{"formula": "I-42d CuBSe2(101) on I4/mmm Sr2TiO4(001)", "xc": "r²SCAN+rVV10", "work of interfacial separation [J m⁻²]": 0.71, "shortest interatomic distance across the interface [Å]": 1.91, "interface dipole [eV]": 2.19}
{"formula": "BiSb₂Sc₄Te", "sg": "P2/m, monoclinic", "xc": "r²SCAN+rVV10", "elastic stiffness C44 [GPa]": 56.6, "elastic stiffness C55 [GPa]": 56.8, "elastic stiffness C66 [GPa]": 43.3, "elastic stiffness C15 [GPa]": -19.4, "elastic stiffness C25 [GPa]": 19.3, "elastic stiffness C35 [GPa]": -0.3}
{"formula": "C₁₀H₈Cl₂N₈Zn", "sg": "Cc, monoclinic", "xc": "HSE06", "calculated electronic band gap [eV]": 4.49}
{"formula": "AgCu₂Se₄Ta", "sg": "P4̄2m, tetragonal", "case": "at 300 K", "xc": "r²SCAN+rVV10", "frequency at 50% cumulative lattice thermal conductivity for 100 nm grains [1/cm]": 34, "frequency at 90% cumulative lattice thermal conductivity for 100 nm grains [1/cm]": 63}
{"formula": "EuHO₅S", "sg": "P2₁/c, monoclinic", "xc": "r2SCAN", "E above hull [meV atom⁻¹]": 0.0, "E_coh per atom [eV per atom]": 4.77, "density [g/cm^3]": 4.92}
{"formula": "BO₃PSr₃", "sg": "P6₃/mmc, hexagonal", "xc": "PBEsol+D3(BJ)", "formation energy [eV per atom]": -2.60}
{"formula": "Al₄CuPtTi₂", "sg": "Amm2, orthorhombic", "xc": "optB86b-vdW", "mean density of states in a window of roughly ±0.2 eV centred on EF [states/eV per atom]": 0.757}
{"formula": "FeMn", "sg": "Cmmm, orthorhombic", "xc": "MEAM (force field)", "lowest optical-branch frequency at the BZ center (negative for an imaginary mode) [1/cm]": 84.60}
{"formula": "CoScTi", "sg": "P4/nmm, tetragonal", "xc": "r2SCAN", "cell volume per atom [Å³ per atom]": 17.0}
{"formula": "BiGaMg₂O₆", "sg": "R3, rhombohedral", "case": "hole transport", "xc": "r²SCAN + SOC", "maximum PF/τ at 300 K [×10¹⁰ W/(m K² s)]": 23, "maximum PF/τ at 600 K [×10¹⁰ W/(m K² s)]": 37, "maximum PF/τ at 900 K [×10¹⁰ W/(m K² s)]": 38}
{"formula": "SrPd4Ga2", "sg": "P42/mnm", "xc": "r2SCAN", "Re(ε) at 633 nm": -6.5, "ε2 at 633 nm": 18}
{"formula": "a-SiAlYBON (22.1 at.% Si, 10.6 at.% Al, 5.7 at.% Y, 2.5 at.% B, 32.5 at.% O and 26.6 at.% N)", "xc": "r²SCAN+rVV10", "remark": "a learned potential made the glass", "longitudinal speed of sound [km s⁻¹]": 7.58, "transverse sound velocity [km s⁻¹]": 4.19}